Simulation summary

Formula & Space group & lab value & Method & Formation energy [eV/atom] \\
\hline
cubic BiHgK & No. 216 & - & r2SCAN & -0.27 \\
CoAuAl2 & Fm-3m & - & PBE & -0.31 \\
GeC7 & P-6m2 & - & PBE+D3(BJ) & 1.17 \\
rhombohedral Cs2O & No. 166 & formation enthalpy -346 kJ/mol (hexagonal, 298 K) & PBE & -0.98 \\